Simulation summary

| crystal | space group | functional | result |
|---|---|---|---|
| TlHg2UF6 | Fm-3m, cubic | r2SCAN+U | electron density of states mass 38 m_e; effective density of conduction states at 300 K 5.9e+21 per cm³; distance to the next conduction band of its spin 0.00 eV; distance to the conduction bottom of the other spin 0.07 eV; hole mass 6.3 m_e; hole density of states mass 5.6 m_e |
| C5H6O4 | P-1, triclinic | r2SCAN+rVV10 | electron density of states mass 7.0 m_e; effective density of conduction states at 300 K 4.6e+20 per cm³; distance to the next conduction band 0.04 eV; hole mass 7.0 m_e; hole density of states mass 13 m_e; effective density of valence states at 300 K 1.2e+21 per cm³ |